Simulation summary

r2SCAN+U run on CaPuO4 [R-3m] finished: maximum spin moment within an atomic sphere = 2.02 μ_B
r2SCAN meta-GGA run on CaIrVO6 [C2/c] finished: maximum spin moment within an atomic sphere = 0.72 μ_B
r2SCAN meta-GGA run on trigonal Ru4Sr5O15 [P-3c1] finished: maximum spin moment within an atomic sphere = 1.36 μ_B, total energy of the lowest non-AM ordering minus that of the lowest AM ordering = -13 meV per magnetic atom
r2SCAN+U+rVV10 run on monoclinic MnCu2Rb2Cl6 [C2/m] finished: maximum spin moment within an atomic sphere = 4.46 μ_B
r2SCAN meta-GGA run on orthorhombic Sc7Si2Te2 [Imm2] finished: maximum spin moment within an atomic sphere = 0.38 μ_B
r2SCAN+U run on monoclinic Fe2YO4 [C2/m] finished: maximum spin moment within an atomic sphere = 3.62 μ_B
r2SCAN meta-GGA run on monoclinic Ti6CoN3 [P2_1/m] finished: maximum spin moment within an atomic sphere = 0.96 μ_B
r2SCAN meta-GGA run on VFeCoZn [F-43m] finished: maximum spin moment within an atomic sphere = 2.24 μ_B
r2SCAN meta-GGA run on monoclinic Fe2Ba2Ge2N [C2/m] finished: maximum spin moment within an atomic sphere = 2.41 μ_B
r2SCAN+rVV10 run on monoclinic HfMn2Se6 [C2/m] finished: maximum spin moment within an atomic sphere = 3.24 μ_B
r2SCAN meta-GGA run on cubic ZnRhCoV [F-43m] finished: maximum spin moment within an atomic sphere = 1.55 μ_B
r2SCAN+U run on Ba3CuTa2O9 [C2/m] finished: maximum spin moment within an atomic sphere = 0.75 μ_B
r2SCAN+U run on monoclinic IrNiCa2O6 [C2/m] finished: maximum spin moment within an atomic sphere = 1.67 μ_B
r2SCAN meta-GGA run on tetragonal In5MnSc [P4/mmm] finished: maximum spin moment within an atomic sphere = 3.61 μ_B
r2SCAN meta-GGA run on orthorhombic Ru2FeTa3 [Cmmm] finished: maximum spin moment within an atomic sphere = 2.20 μ_B
r2SCAN meta-GGA run on orthorhombic Cu2Y2O5 [Pnma] finished: maximum spin moment within an atomic sphere = 0.54 μ_B, total energy of the lowest non-AM ordering minus that of the lowest AM ordering = -2.8 meV per magnetic atom
r2SCAN+rVV10 run on monoclinic C10H10Cl4MnN2 [C2/c] finished: maximum spin moment within an atomic sphere = 4.42 μ_B
r2SCAN meta-GGA run on monoclinic HfPuNa2S4 [P2/m] finished: maximum spin moment within an atomic sphere = 4.89 μ_B
r2SCAN meta-GGA run on triclinic CuNa2KF8 [P-1] finished: maximum spin moment within an atomic sphere = 0.56 μ_B
r2SCAN+U run on PdCrSbO6 [P42nm] finished: maximum spin moment within an atomic sphere = 2.38 μ_B, total energy of the lowest non-AM ordering minus that of the lowest AM ordering = -3.9 meV per magnetic atom
r2SCAN meta-GGA run on orthorhombic MnTaP [Pnma] finished: maximum spin moment within an atomic sphere = 2.31 μ_B, mean spin splitting ⟨ΔEs⟩ of the filled bands (topmost 1 eV) = 0.102 eV, mean spin splitting ⟨ΔEs⟩ of the empty bands (lowest 1 eV) = 0.075 eV, maximal spin polarization P of the charge current = 11 %
r2SCAN meta-GGA run on tetragonal Mn3U2Si5 [P4/mnc] finished: maximum spin moment within an atomic sphere = 2.18 μ_B, mean spin splitting ⟨ΔEs⟩ of the filled bands (topmost 1 eV) = 0.015 eV, mean spin splitting ⟨ΔEs⟩ of the empty bands (lowest 1 eV) = 0.023 eV, maximal spin polarization P of the charge current = 39 %, total energy of the lowest non-AM ordering minus that of the lowest AM ordering = 0.5 meV per magnetic atom
r2SCAN+U run on orthorhombic copper germanate finished: maximum spin moment within an atomic sphere = 0.73 μ_B, total energy of the lowest non-AM ordering minus that of the lowest AM ordering = -14 meV per magnetic atom
r2SCAN meta-GGA run on tetragonal AuFe2Hf3 [P4/mmm] finished: maximum spin moment within an atomic sphere = 1.59 μ_B